When Ti₅Cu (space group Cmmm) is calculated with MACE-MPA-0 (machine-learned potential) (remark: doubtful: it relaxed to a cell whose proportions differ from the given one's by over 8%), the lowest optical phonon at the zone centre (negative if imaginary) is 41.22 cm⁻¹.
We ran HSE06 on C₁₇H₁₈O₅ (space group C2) and found that its computed least direct gap is 3.70 eV and its computed band gap with spin-orbit coupling is 3.69 eV.
When Li3Mn4O8 (space group C2/m) is calculated with r²SCAN+U, the nearest neighbours (Mn–O) is 1.89 Å and the nearest neighbours (Li–O) is 2.13 Å.
When AuIn₃P₂Te₂ (space group P4̄m2) is calculated with HSE06, the computed band gap is 0.15 eV.